Compound  Symmetry  Functional  Result
orthorhombic bismuth metasilicate (Bi2SiO5)  Cmc21, no. 36  r2SCAN+rVV10, harmonic, at constant volume  harmonic heat capacity C_V at 298 K (r2SCAN) 150.4 J/(mol K)
rhombohedral Ce3 In1 K4 S8  R-3m, no. 166  r2SCAN+rVV10  energy above the convex hull 39 meV atom⁻¹; cohesive energy 4.61 eV/atom; density of states at the Fermi energy 0.31 per eV per atom; bare electronic specific heat coefficient γ 11.7 mJ/(mol K²); ρ 3.65 g/cm^3